Computed values

## Au4Mg2SiGeS6Se2 (space group Cm)
r²SCAN results
volume of the conventional unit cell (32 atoms): 726.7 Å³

## Th2Ni3 (space group Cmcm)
PBE results
volume of the conventional unit cell (20 atoms): 396.0 Å³

## Co2Pt2PdNi (space group P4mm)
EAM (force field) results
volume of the conventional unit cell: 77.38 Å³
number of formula units Z: 1
volume per atom: 12.90 Å³

## PbCl2-type BaBrCl (space group Pnma)
r²SCAN0 results
volume of the conventional unit cell: 402.4 Å³
number of atoms in the cell: 12
volume per atom: 33.53 Å³